Compound & Symmetry & Case & Functional & Energy of Co²⁺'s ⁴T1(F) band [eV] & Energy of Co²⁺'s ⁴T1(P) band [eV] \\
\hline
Mg$_2$CdSe$_3$ & Cc & ion: Co2+, site: Cd & NEVPT2 & 0.694 & 2.28 \\